CrF$_{4}$ (chromium tetrafluoride) [P2$_{1}$/c] was studied in r2SCAN+U, where its cell volume equals 121.7 Å³ and its number of atoms in the cell equals 10.
KBaBiWO$_{6}$ [F$\bar{4}$3m] was studied in r²SCAN, where its cell volume (Z = 4) equals 612.8 Å³.